Calculated properties

Calculations on hexagonal Sc3PtGa5 (P-62m) with r2SCAN yield a formation energy relative to the convex hull of 0.0 meV atom⁻¹, a cohesive energy of the solid of 4.42 eV per atom, a density of states at the Fermi level of 0.24 per eV per atom, a bare linear specific-heat coefficient γ_b of 5.04 mJ/(mol K²), a theoretical density of 7.19 g/cm^3 and a formation enthalpy with spin-orbit coupling of -0.865 eV per atom.
With r2SCAN, we obtain for orthorhombic TbPdSn (Pnma) (remark: 4f levels left out) a formation energy relative to the convex hull of 7 meV atom⁻¹, a density of states at the Fermi level of 0.45 per eV per atom, a bare linear specific-heat coefficient γ_b of 3.18 mJ/(mol K²), a theoretical density of 9.62 g/cm^3 and a formation enthalpy with spin-orbit coupling of -0.987 eV per atom.
Calculations on monoclinic Y4Mo2Al3C3 (C2/c) with r2SCAN yield a formation energy relative to the convex hull of 76 meV atom⁻¹, a cohesive energy of the solid of 5.54 eV per atom, a density of states at the Fermi level of 0.46 per eV per atom, a bare linear specific-heat coefficient γ_b of 13.0 mJ/(mol K²) and a theoretical density of 5.18 g/cm^3.
With r2SCAN, we obtain for monoclinic Ta2WMo8 (C2/m) a formation energy relative to the convex hull of 24 meV atom⁻¹, a cohesive energy of the solid of 6.35 eV per atom, a density of states at the Fermi level of 0.46 per eV per atom, a bare linear specific-heat coefficient γ_b of 11.8 mJ/(mol K²), a theoretical density of 12.37 g/cm^3 and a formation enthalpy with spin-orbit coupling of -0.083 eV per atom.
Calculations on CeGeO (I4/mmm) with r2SCAN yield a formation energy relative to the convex hull of 73 meV atom⁻¹, a cohesive energy of the solid of 5.79 eV per atom, a density of states at the Fermi level of 0.27 per eV per atom, a bare linear specific-heat coefficient γ_b of 1.89 mJ/(mol K²) and a theoretical density of 6.48 g/cm^3.
Calculations on rhombohedral Eu2RhIr3 (R-3m) with r2SCAN yield a formation energy relative to the convex hull of 0.0 meV atom⁻¹, a cohesive energy of the solid of 5.77 eV per atom, a density of states at the Fermi level of 1.48 per eV per atom, a bare linear specific-heat coefficient γ_b of 20.88 mJ/(mol K²), a theoretical density of 14.83 g/cm^3 and a formation enthalpy with spin-orbit coupling of -0.592 eV per atom.
Calculations on tetragonal SrZn6Si2 (P4/mmm) with r2SCAN yield a formation energy relative to the convex hull of 112 meV atom⁻¹, a cohesive energy of the solid of 2.36 eV per atom, a density of states at the Fermi level of 0.20 per eV per atom, a bare linear specific-heat coefficient γ_b of 4.32 mJ/(mol K²) and a theoretical density of 5.86 g/cm^3.
Calculations on tetragonal VCu3Au12 (P4/mmm) with r2SCAN yield a formation energy relative to the convex hull of 42 meV atom⁻¹, a cohesive energy of the solid of 3.61 eV per atom, a density of states at the Fermi level of 0.43 per eV per atom, a bare linear specific-heat coefficient γ_b of 16.0 mJ/(mol K²), a theoretical density of 16.52 g/cm^3 and a formation enthalpy with spin-orbit coupling of -0.031 eV per atom.
With r2SCAN, we obtain for cubic Mn2CrGe (Fm-3m) a formation energy relative to the convex hull of 68 meV atom⁻¹, a cohesive energy of the solid of 3.52 eV per atom, a density of states at the Fermi level of 0.59 per eV per atom, a bare linear specific-heat coefficient γ_b of 5.52 mJ/(mol K²) and a theoretical density of 6.65 g/cm^3.
Calculations on Ac2GaSi (P21/m) with r2SCAN yield a formation energy relative to the convex hull of 5 meV atom⁻¹, a cohesive energy of the solid of 4.31 eV per atom, a density of states at the Fermi level of 0.44 per eV per atom, a bare linear specific-heat coefficient γ_b of 4.12 mJ/(mol K²), a theoretical density of 7.65 g/cm^3 and a formation enthalpy with spin-orbit coupling of -0.672 eV per atom.
Calculations on orthorhombic CaMgAu6 (Pmm2) with r2SCAN yield a formation energy relative to the convex hull of 40 meV atom⁻¹, a cohesive energy of the solid of 3.52 eV per atom, a density of states at the Fermi level of 0.28 per eV per atom, a bare linear specific-heat coefficient γ_b of 5.36 mJ/(mol K²), a theoretical density of 13.97 g/cm^3 and a formation enthalpy with spin-orbit coupling of -0.473 eV per atom.
With r2SCAN, we obtain for tetragonal CaMnRhAs2 (I-4m2) a formation energy relative to the convex hull of 97 meV atom⁻¹, a cohesive energy of the solid of 4.10 eV per atom, a density of states at the Fermi level of 0.41 per eV per atom, a bare linear specific-heat coefficient γ_b of 4.80 mJ/(mol K²) and a theoretical density of 6.17 g/cm^3.